Calculated properties

Crystal  Symmetry  Theory  Remark  Result
Fe7Ni  Fm-3m  SevenNet-l3i5 (machine-learned potential)  not the ground state  unit-cell volume 371.5 Å³; number of atoms in the cell 32
Zn$_{7}$Se$_{5}$Te$_{2}$  #160  Stillinger-Weber (force field)  -  volume of the unit cell (hexagonal axes) 1029 Å³; number of atoms in the cell 42